r²SCAN with spin–orbit coupling run on AgSbS (#62) (remark: The undoped crystal's own electrons and holes change the coefficient by 10 μV/K or more up to 10¹⁸ per cm³ at 300 K, up to 10¹⁹ at 600 K and up to 10²⁰ at 900 K, and the second set's often at heavier doping and lower temperature too. Those values, of which some even have their sign reversed, hang on the gap, and on giving electrons and holes the same relaxation time. r2SCAN usually makes a gap too narrow) finished: intrinsic conductivity normalised by the relaxation time τ at 300 K = 0.016 ×10¹⁸ per Ω m s, intrinsic conductivity normalised by the relaxation time τ at 600 K = 0.48 ×10¹⁸ per Ω m s, intrinsic conductivity normalised by the relaxation time τ at 900 K = 2.0 ×10¹⁸ per Ω m s
HSE06 with spin–orbit coupling run on SrTeS2 (#15) finished: intrinsic conductivity normalised by the relaxation time τ at 900 K = 0.0026 ×10¹⁸ per Ω m s
r²SCAN with spin–orbit coupling run on MgZrN2 (#62) finished: intrinsic conductivity normalised by the relaxation time τ at 900 K = 0.00011 ×10¹⁸ per Ω m s
HSE06 with spin–orbit coupling run on tetragonal HfH2 finished: σ_a/τ (undoped, 300 K) = 270 ×10¹⁸ per Ω m s, σ_a/τ (undoped, 600 K) = 270 ×10¹⁸ per Ω m s, σ_a/τ (undoped, 900 K) = 280 ×10¹⁸ per Ω m s, ratio of c-axis electrical conductivity to relaxation time at 300 K without doping = 290 ×10¹⁸ per Ω m s, ratio of c-axis electrical conductivity to relaxation time at 600 K without doping = 290 ×10¹⁸ per Ω m s, ratio of c-axis electrical conductivity to relaxation time at 900 K without doping = 300 ×10¹⁸ per Ω m s
r²SCAN with spin–orbit coupling run on WAlB MAB phase (remark: The undoped crystal's own electrons and holes change the coefficient by 10 μV/K or more up to 10²¹ per cm³ at 300 K, up to 10²¹ at 600 K and up to 10²¹ at 900 K, and the second set's often at heavier doping and lower temperature too. Those values, of which some even have their sign reversed, hang on the overlap, and on giving electrons and holes the same relaxation time. r2SCAN can close a real gap. HSE06 gives these bands no gap) finished: σ_a/τ (undoped, 300 K) = 320 ×10¹⁸ per Ω m s, σ_a/τ (undoped, 600 K) = 330 ×10¹⁸ per Ω m s, σ_a/τ (undoped, 900 K) = 350 ×10¹⁸ per Ω m s, undoped electrical conductivity over relaxation time along the b axis at 300 K = 80 ×10¹⁸ per Ω m s, undoped electrical conductivity over relaxation time along the b axis at 600 K = 81 ×10¹⁸ per Ω m s, undoped electrical conductivity over relaxation time along the b axis at 900 K = 82 ×10¹⁸ per Ω m s
r²SCAN with spin–orbit coupling run on TlTbSe2 (#166) finished: σ_a/τ (undoped, 900 K) = 0.0015 ×10¹⁸ per Ω m s, ratio of c-axis electrical conductivity to relaxation time at 900 K without doping = 0.0023 ×10¹⁸ per Ω m s
r²SCAN with spin–orbit coupling run on SiTe2 (#122) (remark: The undoped crystal's own electrons and holes change the coefficient by 10 μV/K or more up to 10¹⁸ per cm³ at 900 K, and the second set's often at heavier doping and lower temperature too. Those values hang on the gap, and on giving electrons and holes the same relaxation time. r2SCAN usually makes a gap too narrow. HSE06 gives these bands a gap of 1.35 eV) finished: σ_a/τ (undoped, 600 K) = 0.00017 ×10¹⁸ per Ω m s, σ_a/τ (undoped, 900 K) = 0.0095 ×10¹⁸ per Ω m s, ratio of c-axis electrical conductivity to relaxation time at 600 K without doping = 0.00023 ×10¹⁸ per Ω m s, ratio of c-axis electrical conductivity to relaxation time at 900 K without doping = 0.011 ×10¹⁸ per Ω m s
HSE06 with spin–orbit coupling run on LaInOSe2 (P4/nmm) finished: intrinsic conductivity normalised by the relaxation time τ at 900 K = 0.00027 ×10¹⁸ per Ω m s